Simulation summary

intermetallic V2MoSn (space group Ama2) was studied in r²SCAN, where its unit cell volume (Z = 4) equals 248.4 Å³ and its volume per atom equals 15.52 Å³. zircon-type ZrSiO4 was studied in MS2, where its unit cell volume equals 262.3 Å³, its number of formula units Z equals 4 and its volume per atom equals 10.93 Å³. Mn2CoBe (space group P42/mnm) was studied in r²SCAN, where its unit cell volume (16 atoms) equals 181.8 Å³. intermetallic CaPtCu4 (space group P-6m2) was studied in GGA-PBEsol, where its unit cell volume (Z = 1) equals 90.59 Å³. Within HISS, Ta3NbMo2 (space group P4/mmm) is found to have a unit cell volume of 102.2 Å³ and a number of atoms in the cell of 6. Within PET-OMat-S (machine-learned potential), Ag2SnTe3 (space group Fdd2) is found to have a unit cell volume of 3308 Å³ and a number of atoms in the cell of 96. Within HSEsol, intermetallic Hf3Zr3Fe8In2 (space group Cm) is found to have a unit cell volume of 471.0 Å³ and a number of atoms in the cell of 32. Au3BiS4 (space group I-42m) was studied in r²SCAN (remark: doubtful: two programs disagree under PBEsol), where its unit cell volume equals 389.2 Å³, its number of formula units Z equals 2 and its volume per atom equals 24.32 Å³.